Calculated properties

r2SCAN predicts that tetragonal AgS4SrTe2 (space group I-42m, no. 121) has an ωp of 2.83 eV, a Fermi velocity vF (rms) of 5.72 ×10⁵ m/s, a resistivity–mean free path product (ρλ) of 36.3 ×10⁻¹⁶ Ω m², a smallest principal plasma frequency of 2.59 eV, a maximum plasma frequency of 3.26 eV and a ρλ along the most favorable axis of 26.6 ×10⁻¹⁶ Ω m².

r2SCAN gives orthorhombic calcium tin sulfide CaSn3S4 (space group Cmmm, no. 65) a L* of 70, a colour parameter a* of 0.00, a colour coordinate b* of -2 and a C* of 2.

r²SCAN+rVV10 shifted to the HSE06 gap gives monoclinic AsAuRb2S4 (space group P21/m, no. 11) an index of refraction at 589 nm along a principal axis tilted 14° from a of 2.14, a refractive index (589 nm, 16° from c) of 2.34 and a nb(589 nm) of 2.56.

r2SCAN gives tetragonal Ca4SbSi (space group P4/mmm, no. 123) a mean atomic volume of 31.9 A^3/atom.

r²SCAN+rVV10 shifted to the HSE06 gap predicts that trigonal lead bismuth telluride PbBi4Te7 (space group P-3m1, no. 164) has an index of refraction at 589 nm for light polarized perpendicular to the c-axis of 7.18 and a refractive index for 589 nm light polarised parallel to the c-axis of 8.21.

r²SCAN+rVV10 with HSE06 band edges predicts that the BN(0001) (P63/mmc)/CaMoO4(101) (I41/a) interface has a barrier height for holes going from BN to CaMoO4 of 0.260 eV and a barrier height for electrons going from CaMoO4 to BN of 0.958 eV.

r²SCAN + spin-orbit coupling predicts that triclinic selenium disulphide (SeS2) (space group P1, no. 1) has a 900 K thermoelectric power (TEP) without doping of -358 uV/K.

HSE06 gives a cobalt-for-silicon substitution in a-Si–N–O (40 at.% Si, 40 at.% N and 20 at.% O) (remark: this method missed its lab check in oxides; a learned potential made the glass; only 3 of 6 sites gave a value) a standard deviation over sites of the vertical charge transition level above the VBM, charge -1 to 0 of 0.37 eV.